* rhombohedral Li3AgAl4O8 [#166]: r2SCAN+D4 volume of the conventional unit cell (hexagonal axes) 481.2 Å³, number of atoms in the cell 48
* wolframite-type InNbO4: r²SCAN cell volume 145.1 Å³, number of atoms in the cell 12
* La5Ag2Sb [I4/mcm]: r²SCAN volume of the conventional unit cell (32 atoms) 994.9 Å³
* orthorhombic HgZn2SSe2 [#44]: PET-OMat-S+D3(BJ) (machine-learned potential) unit cell volume (Z = 2) 283.7 Å³, volume per atom 23.65 Å³
* MnCoNi6 [P4/mmm]: PET-OMat-S (machine-learned potential) unit cell volume 88.58 Å³, number of atoms in the cell 8
* cubic SrZn2Y [#225]: TPSS unit-cell volume 399.5 Å³, number of atoms in the cell 16
* calcite-type MnCO3: CHGNet 0.3.0 (machine-learned potential) conventional cell volume (hexagonal axes, Z = 6) 325.5 Å³, volume per atom 10.85 Å³
* hexagonal LaPd3 [#194]: MACE-MPA-0 (machine-learned potential) volume of the unit cell (16 atoms) 307.3 Å³
* KZnHgAlS4 [C2]: r²SCAN unit cell volume (16 atoms) 382.0 Å³, volume per atom 23.88 Å³
* GaAl3P3As [Pm]: HSE conventional cell volume 168.7 Å³, number of formula units Z 1
* orthorhombic NaLiMg2F6 [#38]: r²SCAN unit-cell volume (20 atoms) 204.9 Å³
* Cs3La3HfS8 [R-3m]: r2SCAN+rVV10 unit cell volume (hexagonal axes) 1465 Å³, number of atoms in the cell 45
* tetragonal MgCdZn2Te4 [#82]: r2SCAN+rVV10 volume of the unit cell 498.1 Å³, number of formula units Z 2
* trigonal La2O2Se [#164]: HSE volume of the unit cell 102.9 Å³, number of atoms in the cell 5
* triclinic Be2Al2Si2P5N [#1]: GGA-PBEsol volume of the conventional unit cell (12 atoms) 189.4 Å³
* tetragonal TiZrGe [#129]: r²SCAN unit cell volume 110.9 Å³, number of formula units Z 2, volume per atom 18.48 Å³